DFT results

According to optB88-vdW, rocksalt cadmium oxide has a cell volume (8 atoms) of 108.1 Å³.
According to GFN1-xTB (tight binding), Al₇P₅As₂ in #160 has a unit-cell volume (hexagonal axes, 42 atoms) of 902.2 Å³.
According to r2SCAN+U, FeCoSr₂O₆ in #139 has a unit cell volume (20 atoms) of 228.0 Å³.
According to r²SCAN, w-indium nitride has a cell volume V of 62.56 Å³ and a number of atoms in the cell of 4.
According to PET-OMat-S (machine-learned potential), ZrAlGe in Cmcm has a unit cell volume (12 atoms) of 222.4 Å³.
At the rVV10 level, hexagonal GST-147 in #164 shows a unit cell volume of 397.5 Å³ and a number of formula units Z of 1.
According to rigid-ion Morse (force field), Sn₂SiGeO₈ in #119 has a unit-cell volume of 269.2 Å³ and a number of formula units Z of 2.
According to PET-OMat-S (machine-learned potential), IrCs₂ClBr₅ in #107 has a unit cell volume of 651.8 Å³ and a number of formula units Z of 2.